According to r²SCAN, Ca2Pd3O8 (space group C2/m) (at 300 K) has a frequency at which the normalised accumulated lattice thermal conductivity for 100 nm crystallites reaches 50% of 103 1/cm and a frequency at which the normalised accumulated lattice thermal conductivity for 100 nm crystallites reaches 90% of 233 1/cm.
According to r²SCAN, rhombohedral Th-Pd compound Th₃Pd₄ (space group R-3, #148) has a Th 6d partial density of states at the Fermi level per eV per Th atom of 0.90, a Th 5f partial density of states at the Fermi level per eV per Th atom of 0.24 and a Pd 4d partial density of states at the Fermi level per eV per Pd atom of 0.12.
At the HSE06 + spin-orbit coupling level, trigonal strontium cadmium antimonide SrCd₂Sb₂ (space group P-3m1, #164) shows a S (undoped, τ ∝ 1/DOS, 300 K) of 109 uV/K, a S (undoped, τ ∝ 1/DOS, 600 K) of -117 uV/K and a S (undoped, τ ∝ 1/DOS, 900 K) of -142 uV/K.
At the HSE level, triclinic silver germanide Ag₂Ge (space group P-1, #2) shows a V/N of 18 Å³/atom.
At the r2SCAN+rVV10 with HSE06 band edges level, the orthorhombic SiSe₂(010)/orthorhombic Sr₃P₄(100) heterojunction, coincidence cell 3 shows a valence-band edge of SiSe₂ above that of Sr₃P₄ of -0.873 eV and a conduction-band edge of SiSe₂ above that of Sr₃P₄ of 0.283 eV.
At the HSE level, orthorhombic magnesium beryllium oxide MgBeO₂ (space group Pna2₁, #33) shows a calculated smallest direct gap of 6.55 eV and a calculated Eg^SOC of 6.55 eV.
At the HSE06 + spin-orbit coupling level, tetragonal B1 Ca1 N3 Sr2 (space group P4/mmm, #123) shows a Seebeck coefficient α at 900 K without doping of -405 uV/K.
At the rev-vdW-DF2 level, rhombohedral copper niobium vanadium oxide Cu₂NbVO₆ (space group R3, #146) shows a calculated band gap of 0.8 eV.